Simulation summary

AM05 predicts that Au has a volume of the conventional unit cell of 67.79 Å³ and a number of atoms in the cell of 4.
r²SCAN+U predicts that BiFeO3 [Pm] has a volume of the conventional unit cell of 67.80 Å³, a number of formula units Z of 1 and a volume per atom of 13.56 Å³.
DFT (PBEsol) predicts that MgBe3SeTe3 [R3m] has a volume of the conventional unit cell (hexagonal axes, Z = 3) of 555.8 Å³.
r2SCAN meta-GGA predicts that Ti2GaAl [Fm-3m] has a volume of the conventional unit cell of 252.2 Å³ and a number of atoms in the cell of 16.
r2SCAN meta-GGA gives MoO3 [P6_3] a volume of the conventional unit cell of 359.3 Å³ and a number of formula units Z of 6.
r²SCAN+rVV10 gives Ca4YSe5 [I4/m] a volume of the conventional unit cell of 501.6 Å³ and a number of atoms in the cell of 20.
r²SCAN+D3(BJ) predicts that Ba2ZrPdO6 [Fm-3m] has a volume of the conventional unit cell (Z = 4) of 544.5 Å³.
r2SCAN meta-GGA gives Rb2AgAsS4 [Fddd] a volume of the conventional unit cell (64 atoms) of 1965 Å³.
MACE-MPA-0 (machine-learned potential) gives MnFeCo2Si2 [Pmc2_1] a volume of the conventional unit cell of 139.4 Å³ and a number of formula units Z of 2.
DFT (PBE) gives In2SbAs [P-4m2] a volume of the conventional unit cell of 263.8 Å³ and a number of atoms in the cell of 8.
PET-OMat-S (machine-learned potential) gives Rb2SnBr3Cl3 [Fmm2] a volume of the conventional unit cell of 1246 Å³, a number of formula units Z of 4 and a volume per atom of 34.62 Å³.
CHGNet 0.3.0 (machine-learned potential) predicts that Ga2BAs3 [P3m1] has a volume of the conventional unit cell (Z = 1) of 119.5 Å³ and a volume per atom of 19.91 Å³.
r2SCAN meta-GGA gives Ca2PdZn6 [P-3m1] a volume of the conventional unit cell (9 atoms) of 162.7 Å³.
DFT (PBEsol) gives Cd8Ge [I4/mmm] a volume of the conventional unit cell (Z = 2) of 374.0 Å³.
DFT (PBEsol) predicts that GeO [P2_13] has a volume of the conventional unit cell of 112.7 Å³, a number of formula units Z of 4 and a volume per atom of 14.09 Å³.
r²SCAN+U gives Sr15Ni16NbO48 [P1] a volume of the conventional unit cell of 967.2 Å³, a number of atoms in the cell of 80 and a volume per atom of 12.09 Å³.
SG4 predicts that CaPbTe2 [P4/mmm] has a volume of the conventional unit cell of 129.2 Å³ and a number of formula units Z of 1.
r2SCAN meta-GGA predicts that CaPb3 [Pm-3m] has a volume of the conventional unit cell (4 atoms) of 118.6 Å³.
MACE-MPA-0 (machine-learned potential) gives beta-K2SO4-type Ba2SiO4 a volume of the conventional unit cell (Z = 4) of 466.7 Å³.
HISS gives InGa3Al4Sb8 [R3m] a volume of the conventional unit cell (hexagonal axes) of 1411 Å³ and a number of formula units Z of 3.
revTPSS gives Ni2Ge [P6_3/mmc] a volume of the conventional unit cell of 66.97 Å³ and a number of atoms in the cell of 6.
DFT (PBE) predicts that Nb4O5S5 [P-1] has a volume of the conventional unit cell of 331.2 Å³ and a number of formula units Z of 1.
DFT (PBE) gives FeNi2Hg3 [Fd-3m] a volume of the conventional unit cell (Z = 16) of 1586 Å³.
r2SCAN meta-GGA predicts that Er2ZrNi2 [R-3] has a volume of the conventional unit cell (hexagonal axes) of 909.0 Å³ and a number of formula units Z of 9.
r2SCAN meta-GGA gives CsBrF2 [Pnnm] a volume of the conventional unit cell (8 atoms) of 222.4 Å³ and a volume per atom of 27.80 Å³.
r2SCAN meta-GGA predicts that Pb4CdSe2Te3 [R3m] has a volume of the conventional unit cell (hexagonal axes, 30 atoms) of 936.3 Å³.
mBEEF predicts that ScAu2Sb [I4/mmm] has a volume of the conventional unit cell (8 atoms) of 155.4 Å³.
PET-OMat-S (machine-learned potential) predicts that NaBaAs [P6_3/mmc] has a volume of the conventional unit cell (Z = 2) of 189.2 Å³ and a volume per atom of 31.54 Å³.
r2SCAN meta-GGA gives NbRuFeIn [F-43m] a volume of the conventional unit cell (16 atoms) of 242.0 Å³.
r²SCAN-L gives LaYCo [Immm] a volume of the conventional unit cell (12 atoms) of 313.4 Å³.
rVV10 predicts that Nb2WMo [C2/m] has a volume of the conventional unit cell of 138.9 Å³, a number of atoms in the cell of 8 and a volume per atom of 17.37 Å³.
r2SCAN meta-GGA predicts that MgBeMn4Se6 [P3m1] has a volume of the conventional unit cell of 294.0 Å³, a number of atoms in the cell of 12 and a volume per atom of 24.50 Å³.